First-principles data

r²SCAN+U shifted to the HSE06 gap gives MnNbO₄ (P2/c, monoclinic) a computed E_onset − E_g of 0.02 eV, an E_onset (direct absorption, α = 10/μm) of 2.47 eV, a direct contribution to the absorption coefficient at 589 nm of 1.6 per μm and a limiting efficiency of a 0.5-micrometre-thick solar cell based on the direct absorption spectrum of 20.5 %. r²SCAN shifted to the HSE06 gap predicts that Sr₂LaRuO₆ (C2/m, monoclinic) has a computed E_onset − E_g of 0.47 eV, an E_onset (direct absorption, α = 10/μm) of 3.17 eV, a direct contribution to the absorption coefficient at 589 nm of 0.00 per μm and a limiting efficiency of a 0.5-micrometre-thick solar cell based on the direct absorption spectrum of 4.7 %. r²SCAN+rVV10 shifted to the HSE06 gap gives CdBeTe₂ (I4̄2d, tetragonal) a computed E_onset − E_g of 0.07 eV, an E_onset (direct absorption, α = 10/μm) of 3.46 eV, a direct contribution to the absorption coefficient at 589 nm of 0.00 per μm and a limiting efficiency of a 0.5-micrometre-thick solar cell based on the direct absorption spectrum of 6.9 %. r²SCAN+U shifted to the HSE06 gap gives LaNiNpO₆ (P3̄1c, trigonal) a computed E_onset − E_g of 0.03 eV, an E_onset (direct absorption, α = 10/μm) of 3.43 eV, a direct contribution to the absorption coefficient at 589 nm of 0.00 per μm and a limiting efficiency of a 0.5-micrometre-thick solar cell based on the direct absorption spectrum of 6.6 %. r²SCAN shifted to the HSE06 gap gives CsRbCuF6 (C2) a computed E_onset − E_g of 0.01 eV, an E_onset (direct absorption, α = 10/μm) of 3.55 eV, a direct contribution to the absorption coefficient at 589 nm of 9.3 per μm and a limiting efficiency of a 0.5-micrometre-thick solar cell based on the direct absorption spectrum of 9.0 %. r²SCAN+rVV10 shifted to the HSE06 gap predicts that ZnIn₂TeSe₃ (P1, triclinic) has a computed E_onset − E_g of 0.15 eV, an E_onset (direct absorption, α = 10/μm) of 2.77 eV, a direct contribution to the absorption coefficient at 589 nm of 3.4 per μm and a limiting efficiency of a 0.5-micrometre-thick solar cell based on the direct absorption spectrum of 25.1 %. r²SCAN+rVV10 shifted to the HSE06 gap predicts that Rb₂As₂P (Fmmm, orthorhombic) has a computed E_onset − E_g of 0.38 eV, an E_onset (direct absorption, α = 10/μm) of 1.72 eV and a limiting efficiency of a 0.5-micrometre-thick solar cell based on the direct absorption spectrum of 22.7 %. r²SCAN shifted to the HSE06 gap predicts that δ-Er2S3 (P21/m) (remark: 4f levels left out) has a computed E_onset − E_g of 0.78 eV, an E_onset (direct absorption, α = 10/μm) of 3.64 eV, a direct contribution to the absorption coefficient at 589 nm of 0.00 per μm and a limiting efficiency of a 0.5-micrometre-thick solar cell based on the direct absorption spectrum of 4.2 %. r²SCAN shifted to the HSE06 gap gives AgAlSe₂ (P3m1, trigonal) a computed E_onset − E_g of 0.19 eV, an E_onset (direct absorption, α = 10/μm) of 2.90 eV, a direct contribution to the absorption coefficient at 589 nm of 1.4 per μm and a limiting efficiency of a 0.5-micrometre-thick solar cell based on the direct absorption spectrum of 18.7 %. r²SCAN+rVV10 shifted to the HSE06 gap gives NpO3F2 (C2/m) a computed E_onset − E_g of 0.00 eV, a direct contribution to the absorption coefficient at 589 nm of 0.00 per μm and a limiting efficiency of a 0.5-micrometre-thick solar cell based on the direct absorption spectrum of 17.0 %. r²SCAN+rVV10 shifted to the HSE06 gap gives Rb2PaPo3 (C2/m) a computed E_onset − E_g of 0.53 eV, an E_onset (direct absorption, α = 10/μm) of 3.50 eV, a direct contribution to the absorption coefficient at 589 nm of 0.00 per μm and a limiting efficiency of a 0.5-micrometre-thick solar cell based on the direct absorption spectrum of 3.9 %. r²SCAN shifted to the HSE06 gap+SOC predicts that BiSbI₆ (C2, monoclinic) has a computed E_onset − E_g of 0.00 eV, an E_onset (direct absorption, α = 10/μm) of 2.15 eV, a direct contribution to the absorption coefficient at 589 nm of 8.0 per μm and a limiting efficiency of a 0.5-micrometre-thick solar cell based on the direct absorption spectrum of 25.7 %. r²SCAN shifted to the HSE06 gap gives MgCr₅S₈ (I4̄m2, tetragonal) a computed E_onset − E_g of 0.47 eV, an E_onset (direct absorption, α = 10/μm) of 2.21 eV, a direct contribution to the absorption coefficient at 589 nm of 7.4 per μm and a limiting efficiency of a 0.5-micrometre-thick solar cell based on the direct absorption spectrum of 18.9 %. r²SCAN+rVV10 shifted to the HSE06 gap predicts that As₂OS₂ (P1, triclinic) has a computed E_onset − E_g of 0.18 eV and an E_onset (direct absorption, α = 10/μm) of 2.99 eV. r²SCAN shifted to the HSE06 gap predicts that Na₂MnGaS₄ (I4̄, tetragonal) has a computed E_onset − E_g of 0.06 eV, an E_onset (direct absorption, α = 10/μm) of 1.99 eV, a direct contribution to the absorption coefficient at 589 nm of 17 per μm and a limiting efficiency of a 0.5-micrometre-thick solar cell based on the direct absorption spectrum of 24.4 %. r²SCAN shifted to the HSE06 gap gives Zn2AuInS4 (I-42m) a computed E_onset − E_g of 0.04 eV, an E_onset (direct absorption, α = 10/μm) of 3.05 eV, a direct contribution to the absorption coefficient at 589 nm of 4.7 per μm and a limiting efficiency of a 0.5-micrometre-thick solar cell based on the direct absorption spectrum of 28.5 %.